We ran r2SCAN+rVV10 on RuI3Br (P2_1/m, no. 11) and found that its energy separation to the next valence band of the same spin is 0.00 eV. We ran r2SCAN+rVV10 on Bi3Ni (Im-3, no. 204) and found that its ε_2 at 3 eV excluding the intraband (Drude) term is 16 and its ε_2 at 5 eV excluding the intraband (Drude) term is 5.4.